DFT results

crystal & space group & method & remark & result \\
\hline
cubic Cu$_{3}$MoTe$_{4}$ & P-43m, cubic & r2SCAN & - & unit cell volume (8 atoms) 205.1 Å³ \\
monoclinic B$_{4}$C & Cm, monoclinic & r2SCANh & - & volume of the conventional unit cell (30 atoms) 215.4 Å³; volume per atom 7.180 Å³ \\
cubic CrHf$_{3}$N$_{4}$ & Pm-3m, cubic & SevenNet-l3i5 (machine-learned potential) & - & volume of the conventional unit cell (Z = 1) 89.29 Å³; volume per atom 11.16 Å³ \\
trigonal Si$_{7}$Sn & P3m1, trigonal & PET-MAD-S 1.6 (machine-learned potential) & - & volume of the conventional unit cell 174.5 Å³; number of formula units Z 1 \\
cubic Fe & Fm-3m, cubic & PBEsol & doubtful & volume of the conventional unit cell (4 atoms) 39.39 Å³; volume per atom 9.848 Å³ \\
YSc2In2N5 & C2/m & r2SCAN & - & cell volume (20 atoms) 250.7 Å³ \\
Heusler AlRu$_{2}$Ti & Fm-3m, cubic & r2SCAN & - & volume of the conventional unit cell (Z = 4) 222.2 Å³ \\
cubic Hg$_{27}$PS$_{26}$ & F-43m, cubic & HSEsol & - & cell volume V (Z = 4) 5398 Å³ \\
orthorhombic Ge$_{4}$Ni$_{3}$Zr$_{2}$ & Cmce, orthorhombic & r2SCAN & - & unit-cell volume 528.8 Å³; number of formula units Z 4; volume per atom 14.69 Å³ \\
trigonal As$_{2}$Cu$_{2}$Zr & P-3m1, trigonal & LDA & - & volume of the conventional unit cell 81.45 Å³; number of formula units Z 1; volume per atom 16.29 Å³ \\
monoclinic AlIn$_{5}$P$_{4}$Sb$_{2}$ & Cm, monoclinic & optPBE-vdW & - & unit-cell volume 693.9 Å³; number of formula units Z 2 \\
triclinic Hg$_{4}$O$_{4}$Si & P1, triclinic & r2SCAN+rVV10 & - & cell volume 311.6 Å³; number of atoms in the cell 18; volume per atom 17.31 Å³ \\
pyrochlore Cd$_{2}$O$_{7}$Os$_{2}$ & - & SevenNet-l3i5 (machine-learned potential) & - & conventional cell volume (Z = 8) 1096 Å³; volume per atom 12.45 Å³ \\
tetragonal CrFeGaZn & P4mm, tetragonal & SevenNet-0 (machine-learned potential) & - & cell volume 51.54 Å³; number of formula units Z 1; volume per atom 12.88 Å³ \\
IrCu & R-3m & PET-OMat-S (machine-learned potential) & - & unit-cell volume (hexagonal axes) 80.67 Å³; number of formula units Z 3 \\
monoclinic AsFZr & C2, monoclinic & r2SCAN+rVV10 & - & unit-cell volume 837.6 Å³; number of formula units Z 16; volume per atom 17.45 Å³ \\
Cu3SbSe4 & I-42m & r2SCAN0 & - & cell volume V (Z = 2) 360.5 Å³ \\
monoclinic Li$_{2}$MoO$_{6}$Te & P2$_{1}$/c, monoclinic & B3LYP & - & cell volume (Z = 4) 510.8 Å³ \\
tetragonal O$_{8}$Pr$_{3}$Ru$_{2}$ & P4/mmm, tetragonal & r2SCAN & - & unit cell volume (13 atoms) 187.2 Å³ \\
tetragonal CsCuI$_{3}$ & I4/mmm, tetragonal & r2SCAN & - & cell volume V (Z = 4) 785.0 Å³; volume per atom 39.25 Å³ \\
tetragonal Al$_{5}$Co$_{2}$Ta & I4/mmm, tetragonal & r2SCAN & - & unit cell volume (16 atoms) 215.8 Å³ \\
gamma-ZrH & P42/mmc & PBE & - & conventional cell volume 52.41 Å³; number of formula units Z 2 \\
MgTe2O5 & Pbcn & r2SCAN & - & volume of the conventional unit cell (32 atoms) 466.9 Å³; volume per atom 14.59 Å³ \\
monoclinic AuPd$_{5}$ & C2/m, monoclinic & r2SCAN & - & unit-cell volume 184.1 Å³; number of formula units Z 2 \\
orthorhombic HgInMg & Pmma, orthorhombic & r2SCAN & - & volume of the conventional unit cell (Z = 4) 276.6 Å³; volume per atom 23.05 Å³ \\
rhombohedral Al$_{2}$ClSb & R-3m, rhombohedral & PBEsol & - & unit-cell volume (hexagonal axes) 278.8 Å³; number of atoms in the cell 12; volume per atom 23.23 Å³ \\
hexagonal F$_{2}$Mg & P6$_{3}$/mmc, hexagonal & vdW-DF-cx & - & unit cell volume 82.56 Å³; number of atoms in the cell 6; volume per atom 13.76 Å³ \\
tetragonal F$_{2}$GeSr$_{2}$Te$_{2}$ & P-4m2, tetragonal & HSE06 & - & cell volume 184.1 Å³; number of atoms in the cell 7 \\
tetragonal O$_{4}$PY & - & HSE06 & - & volume of the conventional unit cell (24 atoms) 287.0 Å³; volume per atom 11.96 Å³ \\
monoclinic EuGeKS$_{4}$ & P2$_{1}$, monoclinic & r2SCAN & - & conventional cell volume (Z = 2) 369.9 Å³; volume per atom 26.42 Å³ \\
monoclinic Cu$_{2}$MgS$_{3}$SeSi & Cm, monoclinic & HSE06 & - & conventional cell volume 314.9 Å³; number of atoms in the cell 16 \\
monoclinic GdO$_{4}$Zr & P2$_{1}$/c, monoclinic & r2SCAN & - & cell volume (24 atoms) 294.2 Å³ \\